formula	symmetry	theory	electron count per formula unit in the interstitial region
Y5Zn2Ga	I4/mcm	DFT-r2SCAN	0.05